DFT results

* VNbW2C2 in Pm: r2SCAN unit cell volume 74.67 Å³, number of atoms in the cell 6
* NiCu3 in Cmmm: r2SCAN volume of the unit cell 89.73 Å³, number of atoms in the cell 8
* V4N in Pm-3m: HISS unit cell volume (5 atoms) 57.53 Å³
* BeOsGe in I4mm: PBEsol cell volume V 72.12 Å³, number of formula units Z 2, volume per atom 12.02 Å³